Computed values

| crystal | space group | case | method | surface ionization potential (semilocal DFT) [eV] | surface semilocal EA [eV] |
|---|---|---|---|---|---|
| (101̄4) rhombohedral Br₁₄H₈N₂S₂₀ThW₆ surface | R3̄ | against: water | r2SCAN+rVV10 | 5.62 | 3.11 |